## rhombohedral Hf2WAl3 (space group R-3m)
r²SCAN results
shear modulus: 106 GPa
Young's modulus: 260 GPa
Poisson ratio: 0.22
density: 9.88 g/cm³
hydrostatic bulk modulus: 154 GPa
universal anisotropy index: 0.10

## hexagonal HfBeSi (space group P6_3/mmc)
r²SCAN results
quadrupole coupling size (Be): 0.072 MHz
highest NQR line (Be): 0.036 MHz
field gradient Vzz (Si): 0.63 ×10²¹ V/m²
field gradient's asymmetry (Si): 0.00